Simulation summary

r2SCAN run on Y4Mg5Al3 (P-6m2, No. 187) finished: density = 3.28 g/cm³, energy relative to the most stable decomposition products = 34 meV atom⁻¹, cohesive energy E_c = 3.25 eV per atom, D(E_F) = 0.71 per eV per atom
r2SCAN run on MoMnAs2 (P63/mmc) finished: density = 7.36 g/cm³, energy relative to the most stable decomposition products = 29 meV atom⁻¹, cohesive energy E_c = 4.00 eV per atom, D(E_F) = 0.13 per eV per atom